Computed values

With r²SCAN, we obtain for a (101̄)-oriented surface of Pd₉Ca₂Ge₃ (space group C2/c) (remark: on (10−1), S next to Ca and Pd, H to Pd) a barrier to splitting adsorbed H2S in r2SCAN of 0.15 eV, an energy of H2S's fragments side by side in r2SCAN of -1.79 eV and a transition-state energy for splitting H2S in r2SCAN of -0.637 eV.